First-principles data

| formula | space group | functional | remark | result |
|---|---|---|---|---|
| triclinic Ti₂GeO₂ | P1, no. 1 | DFT-r2SCAN | the magnetic order is undecided | magnetic moment per formula unit 0.06 μB |
| rhombohedral Li₂₄TaNb₇O₃₂ | R3m, no. 160 | DFT-HSE06 | - | net magnetic moment 0.00 μB/formula unit |
| monoclinic Fe₂AuC | C2/m, no. 12 | HSE12 | another spin order may be lower | net moment per formula unit 6.69 μB |
| L11 NiCu | - | DFT-PBEsol | doubtful | total spin moment 0.15 μB/formula unit |
| trigonal TlNiGaF₆ | P312, no. 149 | DFT-HSE06 | another spin order may be lower | magnetic moment 2.00 μB/formula unit |
| tetragonal Cu₄O₃ | I4₁/amd, no. 141 | PBE+D3 | in its own antiferromagnetic order | total magnetic moment 0.00 μB per formula unit |
| HoFeO3 | Pnma | DFT-r2SCAN | 4f moments left out | total spin moment per formula unit 0.00 μB |
| Bi2FeGaO6 | R3 | DFT-HSE06 | - | total spin moment 0.00 μB/formula unit |